Computed values

[DFT (PBEsol)] CaCuP2 (space group #63): conventional cell volume (16 atoms) = 269.8 Å³
[r2SCAN+D3] Ag2MoO4 (space group Fd-3m) (remark: D3 may have made this false): conventional cell volume (56 atoms) = 790.7 Å³, volume per atom = 14.12 Å³